First-principles data

We ran r2SCAN meta-GGA on CsCl-type MgDy and found that its density is 5.70 g/cm³ and its states at Fermi level is 1.28 per eV per atom. When MnNiSbO<sub>6</sub> (P-31c, no. 163) is calculated with r²SCAN+U, the resistivity times mean free path along worst axis is 43.3 ×10⁻¹⁶ Ω m² and the spin polarisation of current is 100 %. We ran HSE06 hybrid DFT on TiAmNaO<sub>4</sub> (P2<sub>1</sub>/m, no. 11) and found that its theoretical least direct gap is 1.82 eV. We ran r2SCAN meta-GGA on Cu<sub>2</sub>Tl<sub>3</sub>F<sub>7</sub> (I4/mmm, no. 139) and found that its nearest neighbours (Cu–F) is 1.88 Å and its nearest neighbours (Tl–F) is 2.83 Å. When Fr<sub>4</sub>TeSe (P4/mmm, no. 123) is calculated with r²SCAN+rVV10, the field gradient Vzz (Fr) is 4.76 ×10²¹ V/m², the field gradient's asymmetry (Fr) is 0.48, the field gradient Vzz (Te) is 1.19 ×10²¹ V/m², the field gradient's asymmetry (Te) is 0.00, the field gradient Vzz (Se) is -0.60 ×10²¹ V/m² and the field gradient's asymmetry (Se) is 0.00. When Pd<sub>3</sub>BaGe (Imma, no. 74) is calculated with r2SCAN meta-GGA (remark: metallic, and in good metals electrons carry most of the heat), the bulk over shear modulus is 3.19, the longitudinal sound speed is 3.89 km/s, the transverse sound speed is 1.83 km/s, the mean sound speed is 2.06 km/s, the Debye temperature is 219 K and the minimum lattice thermal conductivity is 0.54 W/(m K). We ran r2SCAN meta-GGA on ZnPd<sub>2</sub>Ba<sub>6</sub> (P-31m, no. 162) (remark: metallic, and in good metals electrons carry most of the heat) and found that its bulk over shear modulus is 2.08, its longitudinal sound speed is 2.49 km/s, its transverse sound speed is 1.35 km/s, its mean sound speed is 1.51 km/s, its Debye temperature is 124 K and its minimum lattice thermal conductivity is 0.22 W/(m K). When IrK<sub>2</sub>Rb<sub>3</sub>O<sub>6</sub> (C2/m, no. 12) is calculated with r2SCAN meta-GGA, the electrons per atom (filled shells, Rb 4p) is 5.9, the band centre from the Fermi level (filled shells, Rb 4p) is -11.01 eV, the electrons per atom (filled shells, K 3p) is 5.9, the band centre from the Fermi level (filled shells, K 3p) is -12.91 eV, the electrons per atom (filled shells, Ir 5d) is 5.9 and the band centre from the Fermi level (filled shells, Ir 5d) is -5.55 eV.